DFT results

1. Cd₃HgTe₄(110) surface (I4̄2m, #121), outermost layer HgCdTe₂, subsurface Cd₂Te₂, from the bulk band edges: r2SCAN+rVV10 surface IP 5.4 eV
2. BaIn₂Te₄(100) surface (I422, #97), thickness t = 4.2 Å: LDA surface IP 5.6 eV